compound	symmetry	method	result
BaNiAs	P63/mmc, No. 194	PBEsol	unit cell volume 138.1 Å³; number of formula units Z 2; volume per atom 23.01 Å³
SiH	P-3m1, No. 164	LDA	unit cell volume (Z = 2) 59.57 Å³
TlScSSe	R3m	SevenNet-l3i5 (machine-learned potential)	unit cell volume (hexagonal axes, 12 atoms) 301.0 Å³
TaVH4	R-3m, No. 166	r²SCAN	unit cell volume (hexagonal axes) 128.9 Å³; number of atoms in the cell 18
YC	R-3m, No. 166	HSE06	unit cell volume (hexagonal axes, 12 atoms) 196.5 Å³
WCo5PtAl	Amm2, No. 38	PET-OMat-S (machine-learned potential)	unit cell volume 194.5 Å³; number of formula units Z 2
TiCuAl	Imma	r²SCAN	unit cell volume 173.6 Å³; number of atoms in the cell 12
rutile GeO2	P42/mnm, No. 136	r²SCAN	unit cell volume (Z = 2) 55.83 Å³; volume per atom 9.305 Å³
α-SnO	-	optB86b-vdW	unit cell volume 70.84 Å³; number of atoms in the cell 4
Cs2HgSe2	Pbam, No. 55	LDA	unit cell volume 370.9 Å³; number of formula units Z 2
LaAu2AgAl2	P-3m1, No. 164	SevenNet-l3i5 (machine-learned potential)	unit cell volume (6 atoms) 124.8 Å³
bracewellite (HCrO2)	-	LDA	unit cell volume (Z = 4) 122.7 Å³
LaVO4	P21/c, No. 14	PBEsol	unit cell volume (Z = 4) 326.6 Å³
Hg3O	P3121, No. 152	r2SCAN+rVV10	unit cell volume 239.6 Å³; number of atoms in the cell 12
AlSb	F-43m, No. 216	RPBE	unit cell volume 248.4 Å³; number of formula units Z 4; volume per atom 31.05 Å³
SrAl2TiO6	R32, No. 155	PW91	unit cell volume (hexagonal axes, Z = 3) 312.0 Å³